Calculated properties

ScCrS3 in P6322, no. 182 / r2SCAN meta-GGA / largest altermagnetic splitting: 0.22 eV / mean altermagnetic splitting: 0.041 eV / lead of the best altermagnetic order over the best other: 1.2 meV per magnetic atom